First-principles data

MnCsHP₃O₁₀ in C2, no. 5 | r2SCAN+U | ΔE_hull 0.0 meV/atom | D_calc 3.13 g/cm3
Sr3WO6 in R-3, Li on Sr's site, in the growth that favours it most | r2SCAN with HSE06 band edges | ΔHf (EF = E_VBM + Eg/2) 0.88 eV
hafnon (hafnium orthosilicate), titanium–fluorine defect pair (Ti_Hf–F_O) | HSE06 (remark: some electrons of F_O–Ti_Hf(-4) may be the host's own) | M_tot (q = -4) 1 μ_B
a-Hf–Si–N–O (18.2 at.% Hf, 18.2 at.% Si, 18.2 at.% N and 45.5 at.% O), hafnium-site lead, site-averaged | r2SCAN (remark: the same calculation in HSE06 failed its lab check in oxides; a learned potential made the glass) | (0/+1) donor level above the valence band 0.26 eV | (-1/0) acceptor level above the valence band 0.93 eV | (-2/-1) double acceptor level above the valence band 0.82 eV | (-1/+1) transition level above the valence band 0.59 eV | (-2/0) transition level above the valence band 0.88 eV | (-2/+1) transition level above the valence band 0.67 eV